DFT results

DFT-r2SCAN run on MnPdTiSe4 in Cm finished: quadrupole coupling size (Ti) = 16.2 MHz, highest NQR line (Ti) = 3.46 MHz
r2SCAN+U run on natisite-type lithium vanadyl silicate finished: quadrupole coupling size (V) = 14.4 MHz, highest NQR line (V) = 3.09 MHz, field gradient Vzz (Si) = 0.101 ×10²¹ V/m², field gradient's asymmetry (Si) = 0.02
r2SCAN+U run on pyrochlore Mn2In2O7 finished: quadrupole coupling size (In) = 216 MHz, highest NQR line (In) = 35.9 MHz
DFT-r2SCAN run on orthorhombic Ti3AsN in Cmcm finished: quadrupole coupling size (N) = 0.716 MHz, highest NQR line (N) = 0.687 MHz
DFT-r2SCAN run on SrAuZn2Ga in Imm2 finished: quadrupole coupling size (Ga) = 6.83 MHz, highest NQR line (Ga) = 3.48 MHz
DFT-r2SCAN run on orthorhombic ZrTaGa in Ima2 finished: quadrupole coupling size (Ta) = 906 MHz, highest NQR line (Ta) = 182 MHz, field gradient Vzz (Ga) = 6.59 ×10²¹ V/m², field gradient's asymmetry (Ga) = 0.06, quadrupole coupling size (Ga) = 27.2 MHz, highest NQR line (Ga) = 13.6 MHz
r2SCAN+U run on triclinic BaCu(SO4)2 in P-1 finished: quadrupole coupling size (Cu) = 127 MHz, highest NQR line (Cu) = 63.8 MHz, field gradient Vzz (S) = -1.23 ×10²¹ V/m², field gradient's asymmetry (S) = 0.60, quadrupole coupling size (S) = 2.07 MHz, highest NQR line (S) = 1.09 MHz
DFT-r2SCAN run on tetragonal Ti4GaAl in P4/mmm finished: quadrupole coupling size (Al) = 2.76 MHz, highest NQR line (Al) = 0.829 MHz
DFT-r2SCAN run on rhombohedral InGaO3 in R-3 finished: quadrupole coupling size (Ga) = 8.82 MHz, highest NQR line (Ga) = 4.41 MHz, field gradient Vzz (O) = -4.67 ×10²¹ V/m², field gradient's asymmetry (O) = 0.58, quadrupole coupling size (O) = 2.89 MHz, highest NQR line (O) = 0.821 MHz
r2SCAN+rVV10 run on monoclinic C13H13NOS in P21 finished: quadrupole coupling size (N) = 3.87 MHz, highest NQR line (N) = 2.93 MHz, field gradient Vzz (S) = -21.5 ×10²¹ V/m², field gradient's asymmetry (S) = 0.75, quadrupole coupling size (S) = 36.1 MHz, highest NQR line (S) = 19.6 MHz
r2SCAN+U run on tetragonal AlCrSnO6 in P42nm finished: quadrupole coupling size (Cr) = 27.2 MHz, highest NQR line (Cr) = 13.7 MHz, field gradient Vzz (Sn) = 5.64 ×10²¹ V/m², field gradient's asymmetry (Sn) = 0.20
r2SCAN+rVV10 run on triclinic C17H12MnNO4 in P-1 finished: quadrupole coupling size (Mn) = 36.2 MHz, highest NQR line (Mn) = 10.1 MHz
DFT-r2SCAN run on trigonal CaTiPt2Ga2 in P-3m1 finished: quadrupole coupling size (Ti) = 9.93 MHz, highest NQR line (Ti) = 2.13 MHz, field gradient Vzz (Ga) = 13.0 ×10²¹ V/m², field gradient's asymmetry (Ga) = 0.00, quadrupole coupling size (Ga) = 53.8 MHz, highest NQR line (Ga) = 26.9 MHz
DFT-r2SCAN run on cubic Zr3Ta3N in Fd-3m finished: quadrupole coupling size (N) = 0.309 MHz, highest NQR line (N) = 0.232 MHz
DFT-r2SCAN run on Ti5CuSb2 in I4/mcm finished: quadrupole coupling size (Sb) = 158 MHz, highest NQR line (Sb) = 43.0 MHz
r2SCAN+rVV10 run on rhombohedral BiCuS2 in R-3m finished: quadrupole coupling size (Cu) = 49.8 MHz, highest NQR line (Cu) = 24.9 MHz, field gradient Vzz (S) = 0.49 ×10²¹ V/m², field gradient's asymmetry (S) = 0.00, quadrupole coupling size (S) = 0.816 MHz, highest NQR line (S) = 0.408 MHz